Computed values

the NdMg2 (100)/AlP (100) contact was studied in r2SCAN+rVV10 with HSE06 band edges (remark: this method failed a lab check: a barrier's change between two metals on one substrate; 4f levels left out), where its electron Schottky barrier equals 0.470 eV and its hole Schottky barrier equals 1.79 eV.

LISe (LiInSe2) in Fd-3m, cubic was studied in DD-r2SCANH with spin-orbit coupling, where its DD-r²SCANH direct–fundamental gap difference E_g,dir − E_g equals 0.10 eV.

P6/mmm YSi2(10-10) on Fm-3m CaF2(111) was studied in r2SCAN+rVV10 with HSE06 band edges (remark: this method failed a lab check: a barrier's change between two metals on one substrate), where its electron Schottky barrier equals 3.26 eV and its hole Schottky barrier equals 6.23 eV.

Within r²SCAN, Mg4InSn in P4/mmm, tetragonal is found to have an In quadrupolar coupling magnitude of 127 MHz, a highest nuclear quadrupole resonance frequency of indium of 21.2 MHz, a V_zz(Sn) of 1.17 ×10²¹ V/m² and a η of the EFG at Sn of 0.00.

Within r2SCAN shifted to the HSE06 gap, PrGdCu2O2Se2 in P4mm, tetragonal is found to have an index of refraction at 589 nm for light polarized perpendicular to the c-axis of 2.85 and a refractive index along the c axis at 589 nm of 2.70.

Within r²SCAN, filled skutterudite GdFe4P12 is found to have a spontaneous magnetization of 0.31 T and a spin polarization at the Fermi level of 72 %.

Conduction electrons in Sb2TeS2 in R-3m, rhombohedral was studied in HSE06 + spin-orbit coupling, where its Seebeck coefficient at room temperature and a carrier concentration of 1e+18 cm⁻³ equals -480 μV K⁻¹, its Seebeck coefficient at room temperature and a carrier concentration of 1e+19 cm⁻³ equals -286 μV K⁻¹, its Seebeck coefficient at room temperature and a carrier concentration of 1e+20 cm⁻³ equals -116 μV K⁻¹ and its Seebeck coefficient at room temperature and a carrier concentration of 1e+21 cm⁻³ equals -46 μV K⁻¹.

FeSeS in Pmn2_1, orthorhombic was studied in r²SCAN, where its average on-site force constant of Fe equals 263 N/m, its average on-site force constant of Se equals 216 N/m and its average on-site force constant of S equals 206 N/m.

Within r²SCAN, Ta3NiAl2N in Fd-3m, cubic is found to have a Drude plasma frequency of 1.64 eV, an rms band velocity at the Fermi level of 1.95 ×10⁵ m/s and a ρλ of 38.7 ×10⁻¹⁶ Ω m².

Within r2SCAN+rVV10 with HSE06 band edges, P4/mmm K2PtCl4(111) on R-3m AgScO2(01-12) is found to have a VBO (K2PtCl4 relative to AgScO2) of -0.35 eV and a CBO (K2PtCl4 relative to AgScO2) of -0.80 eV.

ordered Ga0.25Al0.75N in P3m1, trigonal was studied in r²SCAN, where its G equals 127 GPa and its Young's modulus E equals 317 GPa.

Within r2SCAN+rVV10, FrSnBr3 in Pm-3m is found to have a ΔH_f of -1.34 eV/atom.

W (110) on Al-terminated 211 MAX-type Ta2AlC (0001) was studied in r2SCAN+rVV10, where its separation work equals 4.40 J/m2, its min(W_sep, 2γ_metal) equals 4.40 J/m2, its wetting angle equals 83 deg and its metal–substrate distance equals 2.24 Å.

Within r²SCAN, Pt5In in Cmmm, orthorhombic is found to have an abs. cross section per particle volume (small sphere in water, 400–700 nm) of 14 μm²/μm³ and an abs. cross section per particle volume (small sphere in water, 700–1350 nm) of 3.3 μm²/μm³.

C12H13Cl3O in P2_1, monoclinic was studied in r2SCAN+rVV10, where its occupation n_2p per C atom equals 2.8, its C 2p-band center vs. VBM (occupied states) equals -4.26 eV, its occupation n_1s per H atom equals 0.7, its H 1s-band center vs. VBM (occupied states) equals -4.73 eV, its occupation n_2p per O atom equals 4.6 and its O 2p-band center vs. VBM (occupied states) equals -2.96 eV.

Within r2SCAN+rVV10, SiSbTeSe glass (atomic ratio Si:Sb:Te:Se = 7:18:70:5) (remark: a learned potential made the glass; this method failed its lab check; its conductivities tend to be low) is found to have a κ_AF at room temperature of 0.137 W/mK and a thermal diffusivity α at room temperature of 0.121 mm²/s.

Within r²SCAN, Ca3RhZn8 in R3m is found to have a DOS at E_F of 0.41 per eV per atom.

La4SbTe2Se in P2/m was studied in r2SCAN+rVV10, where its vibrational free energy at 50 K equals 19 meV/atom, its vibrational free energy at 100 K equals 12 meV/atom, its vibrational free energy at 200 K equals -16 meV/atom, its vibrational free energy at 298 K equals -55 meV/atom, its vibrational free energy at 600 K equals -221 meV/atom and its vibrational free energy at 1000 K equals -501 meV/atom.

Within GGA-PBEsol, gadolinium(III) hydride (GdH3) in P6_3/mmc, hexagonal is found to have a lattice parameter along the a axis of 3.680 Å, a c-axis length of 6.579 Å, a crystallographic density D_x of 6.897 g cm⁻³, an avg. NN distance r_NN of 2.074 Å and an average distance between Gd and its 11 nearest neighbours of 2.277 Å. In experiments on it, a = 3.75, c = 6.69 Å (Na3As type). In experiments on GdH3 (P-3c1), the density is 6.57 g/cm³.

Sr2AcTaO6 in P21/c was studied in r²SCAN, where its mean Bader charge on strontium atoms equals 1.61 e, its mean Bader charge on actinium atoms equals 2.24 e, its mean Bader charge on tantalum atoms equals 3.01 e and its mean Bader charge on oxygen atoms equals -1.41 e.

Within r²SCAN, Ag2HgSiOTe3 in Cm, monoclinic is found to have a ΔH_f of -0.39 eV/atom.

Mg6SiO8 in Fm-3m, cubic was studied in r²SCAN, where its vibrational free energy at 50 K equals 81 meV/atom, its vibrational free energy at 100 K equals 81 meV/atom, its vibrational free energy at 200 K equals 77 meV/atom, its vibrational free energy at 298 K equals 68 meV/atom, its vibrational free energy at 600 K equals 5 meV/atom and its vibrational free energy at 1000 K equals -132 meV/atom.

Within r2SCAN+rVV10, YInSe3 in R3m, rhombohedral is found to have a G of 16.1 GPa, a Young's modulus E of 42.0 GPa, a Poisson's ratio (μ) of 0.31, a crystallographic density D_x of 5.06 g cm⁻³, a bulk modulus B of 34.5 GPa and a universal anisotropy factor A_U of 0.98.

CuSn2SeS3 in R-3m, rhombohedral was studied in r²SCAN, where its V_zz(S) equals -1.43 ×10²¹ V/m², its η of the EFG at S equals 0.93, its S quadrupolar coupling magnitude equals 2.40 MHz and its highest nuclear quadrupole resonance frequency of sulfur equals 1.36 MHz.